Calculated properties

formula & symmetry & theory & result \\
\hline
ScIrTe & F-43m & DFT-r2SCAN & volume of the unit cell (Z = 4) 250.3 Å³ \\
KRb2Ag3BiSb & R3m & DFT-r2SCAN & unit-cell volume (hexagonal axes) 814.6 Å³; number of formula units Z 3 \\